| Compound | Symmetry | Theory | Volume of the unit cell (Z = 2) [Å³] |
|---|---|---|---|
| tetragonal GaInCuAgTe4 | I-4 | DFT (r2SCAN) | 488.0 |